[r2SCAN+rVV10 shifted to the HSE06 gap] ScRbGeTe₃ [No. 11]: refractive index at long wavelengths = 3.05, electronic permittivity = 9.29, refractive index at 589 nm = 3.38, birefringence at long wavelengths = 0.742, birefringence at 589 nm = 0.558, onset of direct absorption at 1 per μm = 1.34 eV
[r2SCAN+rVV10 shifted to the HSE06 gap] ZrIn₂HgBr₆ [No. 146]: refractive index at long wavelengths = 2.19, electronic permittivity = 4.81, refractive index at 589 nm = 2.41, birefringence at long wavelengths = 0.102, birefringence at 589 nm = 0.111, onset of direct absorption at 1 per μm = 2.56 eV
[r2SCAN shifted to the HSE06 gap] Ca10(AsO4)6S [P-3]: refractive index at long wavelengths = 1.78, electronic permittivity = 3.16, refractive index at 589 nm = 1.80, birefringence at long wavelengths = 0.003, birefringence at 589 nm = 0.003, Abbe number = 44
[r2SCAN+rVV10 shifted to the HSE06 gap] CaRb₂CsBr₅ [No. 71]: refractive index at long wavelengths = 1.65, electronic permittivity = 2.72, refractive index at 589 nm = 1.68, birefringence at long wavelengths = 0.011, birefringence at 589 nm = 0.013, Abbe number = 36
[r2SCAN shifted to the HSE06 gap] KMnO4 [Pnma]: refractive index at long wavelengths = 2.06, electronic permittivity = 4.23, refractive index at 589 nm = 2.20, birefringence at long wavelengths = 0.008, birefringence at 589 nm = 0.010, Abbe number = 8.5; vs observed: refractive index = 1.59 (orthorhombic, H0_2, at 589 nm)
[r2SCAN+U shifted to the HSE06 gap] CeZrMoO6 [P42nm]: refractive index at long wavelengths = 2.40, electronic permittivity = 5.77, refractive index at 589 nm = 2.72, birefringence at long wavelengths = 0.089, birefringence at 589 nm = 0.708, onset of direct absorption at 1 per μm = 1.70 eV
[r2SCAN shifted to the HSE06 gap] Lu₄Sr₃O₉ [No. 146]: refractive index at long wavelengths = 1.89, electronic permittivity = 3.58, refractive index at 589 nm = 1.92, birefringence at long wavelengths = 0.017, birefringence at 589 nm = 0.020, Abbe number = 43
[r2SCAN shifted to the HSE06 gap] hexagonal Pu₂O₃: refractive index at long wavelengths = 2.66, electronic permittivity = 7.08, refractive index at 589 nm = 3.37, birefringence at long wavelengths = 0.077, birefringence at 589 nm = 0.163, onset of direct absorption at 1 per μm = 2.25 eV; vs observed: Pu2O3 (phase not stated): refractive index = 2.44 (at 671 nm)
[r2SCAN+rVV10 shifted to the HSE06 gap] MgTl₂CsCl₅ [No. 71]: refractive index at long wavelengths = 1.84, electronic permittivity = 3.40, refractive index at 589 nm = 1.89, birefringence at long wavelengths = 0.051, birefringence at 589 nm = 0.057, Abbe number = 28
[r2SCAN+U shifted to the HSE06 gap] Fe₂Ba₃O₆ [No. 139]: refractive index at long wavelengths = 2.08, electronic permittivity = 4.31, refractive index at 589 nm = 2.15, birefringence at long wavelengths = 0.044, birefringence at 589 nm = 0.064, Abbe number = 18
[r2SCAN+U shifted to the HSE06 gap] MnZnTl₂F₆ [No. 225]: refractive index at long wavelengths = 1.79, electronic permittivity = 3.20, refractive index at 589 nm = 1.82, Abbe number = 37, onset of direct absorption at 1 per μm = 5.15 eV, calculated onset above band gap = 0.82 eV
[r2SCAN shifted to the HSE06 gap] ZnCa₂F₆ [No. 14]: refractive index at long wavelengths = 1.45, electronic permittivity = 2.09, refractive index at 589 nm = 1.45, birefringence at long wavelengths = 0.017, birefringence at 589 nm = 0.017, Abbe number = 100